DFT-LDA predicts that α-Co (space group P63/mmc) has a volume of the unit cell of 20.24 Å³ and a number of atoms in the cell of 2.